Computed values

Within PBEsol, NiCo2Ir (space group P21/m, #11) is found to have a unit cell volume (8 atoms) of 91.64 Å³. Within LDA, Xe (xenon) (space group Im-3m, #229) is found to have a cell volume V of 100.9 Å³, a number of atoms in the cell of 2 and a volume per atom of 50.45 Å³. Within PET-MAD-S 1.6 (machine-learned potential), InSc2YN4 (space group P2/m, #10) is found to have a volume of the unit cell of 100.1 Å³ and a number of formula units Z of 1. Ni6NbTa (space group P4/mmm, #123) was studied in revTPSS, where its cell volume V equals 95.04 Å³ and its number of formula units Z equals 1. Within r²SCAN+rVV10, TaSnSe2 (space group P-6m2, #187) is found to have a unit cell volume (Z = 1) of 93.04 Å³. Within rVV10, BiSnSbTe4 (space group R-3m, #166) is found to have a unit-cell volume (hexagonal axes) of 1461 Å³ and a number of atoms in the cell of 42. Sr2AgSn (space group P21/m) was studied in WC, where its unit cell volume equals 256.4 Å³ and its number of atoms in the cell equals 8. RbRe3Cl10 (space group C2/m) was studied in r²SCAN+rVV10, where its volume of the conventional unit cell equals 1409 Å³, its number of atoms in the cell equals 56 and its volume per atom equals 25.16 Å³. Within SCAN, Ga2ScYN4 (space group I-4, #82) is found to have a conventional cell volume (Z = 2) of 218.4 Å³ and a volume per atom of 13.65 Å³. FeF2 (iron difluoride) (space group C2/m, #12) was studied in r²SCAN+U+rVV10, where its conventional cell volume equals 215.6 Å³ and its number of atoms in the cell equals 18. In2C3N6 (space group P63/mcm, #193) was studied in r2SCAN, where its cell volume equals 306.7 Å³ and its number of atoms in the cell equals 22. Within PET-MAD-S 1.6 (machine-learned potential), Au2LaSi2 (space group I4/mmm, #139) is found to have a cell volume of 194.8 Å³, a number of atoms in the cell of 10 and a volume per atom of 19.48 Å³. CaAgO2 (space group P4/mmm) was studied in LDA, where its unit cell volume (4 atoms) equals 50.58 Å³. C2H6Br5SeTa (space group Cmc21, #36) was studied in PET-OMat-S+D3(BJ) (machine-learned potential), where its unit-cell volume (Z = 4) equals 1186 Å³ and its volume per atom equals 19.77 Å³. Within PBE+D2, ZB gallium monoarsenide is found to have a unit-cell volume (8 atoms) of 178.3 Å³. Within PET-OMat-S (machine-learned potential), HfZrCr4N6 (space group P3m1) is found to have a conventional cell volume of 118.6 Å³ and a number of formula units Z of 1.